DFT results

[r2SCAN meta-GGA] Ca1 F8 Gd1 Li2 (I-4, tetragonal): ΔHf = -3.52 eV per atom
[r2SCAN meta-GGA] Al5 Ir6 Zn1 (Cmmm, orthorhombic): ΔHf = -0.95 eV per atom